Computed values

Task: estimate the PET-OMat-S (machine-learned potential) result for Cu₂CoSiSe₂Te₂ (C2, monoclinic) (remark: not the ground state).
Answer: ΔE_f -0.12 eV per atom

Task: estimate the N12 result for BaLuAgS2Te (Cmcm) (remark: doubtful: it includes the strain energy of another functional's geometry).
Answer: ΔE_f -1.29 eV per atom

Task: estimate the r2SCAN+rVV10 result for Y6SnTe2Se3 (C2/m).
Answer: ΔE_f -1.72 eV per atom

Task: estimate the PET-OMat-S (machine-learned potential) result for Sn₄Ge₂S₃Te₃ (P3m1, trigonal).
Answer: ΔE_f -0.26 eV per atom

Task: estimate the r2SCAN+rVV10 result for MgTi4SnC2 (P-6m2).
Answer: ΔE_f -0.72 eV per atom

Task: estimate the DFT (LDA) result for PbHgTeSe (Cm, monoclinic) (remark: doubtful: it relaxed to a cell whose proportions differ from the given one's by over 8%).
Answer: ΔE_f -0.19 eV per atom

Task: estimate the DFT-r2SCAN result for Sc6MnNi (P21/m).
Answer: ΔE_f -0.10 eV per atom

Task: estimate the r2SCAN+U result for CaYNiF₇ (P2₁, monoclinic).
Answer: ΔE_f -3.73 eV per atom

Q: What does r2SCAN+rVV10 give for C₄H₁₀K₂O₁₂P₄Zn₂ (P-1, triclinic)?
A: The ΔE_f is -1.43 eV per atom.

Q: What does DFT-r2SCAN give for rock-salt ZnO (Fm-3m)?
A: The ΔE_f is -1.53 eV per atom.
Measurements on ZnO (zincite, P63mc) find a formation enthalpy of -348.3 kJ/mol (298 K).

Q: What does PET-OMAD-S (machine-learned potential) give for HfZrSe2Te2 (P3m1) (remark: doubtful: it includes the strain energy of another functional's geometry)?
A: The ΔE_f is -1.09 eV per atom.

Task: estimate the DFT-r2SCAN result for ScTiZn2 (P4/mmm).
Answer: ΔE_f -0.31 eV per atom

Q: What does DFT (LDA) give for KIF (I4/mmm, tetragonal)?
A: The ΔE_f is -2.05 eV per atom.

Task: estimate the PBEsol+D3 result for Ba₂Al₄Si₃Ge (P-4m2, tetragonal).
Answer: ΔE_f -0.32 eV per atom

Task: estimate the r2SCAN+SOC result for In₄SbTe₃ (I4/mmm, tetragonal) (remark: doubtful: it includes the strain energy of another functional's geometry).
Answer: ΔE_f -0.33 eV per atom

Q: What does DFT-r2SCAN give for Sr₃NiO (Pm-3m, cubic)?
A: The ΔE_f is -0.97 eV per atom.

Task: estimate the DFT-HSE06 result for AlZrZnSn (Pmmm, orthorhombic) (remark: doubtful: it includes the strain energy of another functional's geometry).
Answer: ΔE_f -0.34 eV per atom

Q: What does DFT (LDA) give for Zn₆GeO₈ (Fm-3m, cubic) (remark: doubtful: it includes the strain energy of another functional's geometry)?
A: The ΔE_f is -1.72 eV per atom.

Q: What does DFT-r2SCAN give for YIr₃Cu₂ (P6/mmm, hexagonal)?
A: The ΔE_f is -0.33 eV per atom.

Q: What does r2SCAN+rVV10 give for Tl₂AgAsSe₄ (P1, triclinic)?
A: The ΔE_f is -0.25 eV per atom.

Task: estimate the rVV10 result for SiSe2 (P21/c).
Answer: ΔE_f -0.37 eV per atom
As measured, SiSe2 (phase not stated) has a formation enthalpy of -177.6 kJ/mol, or -0.6136 eV/atom (single crystal, 298.15 K, fluorine combustion calorimetry).

Q: What does r2SCAN+rVV10 give for Na₂LiLaCl₆ (R3, rhombohedral)?
A: The ΔE_f is -2.36 eV per atom.

Task: estimate the r2SCAN+rVV10 result for L21 MnPd₂Ge.
Answer: ΔE_f -0.46 eV per atom

Q: What does DFT-r2SCAN give for SrIr₂Al₉ (I4₁/amd, tetragonal)?
A: The ΔE_f is -0.57 eV per atom.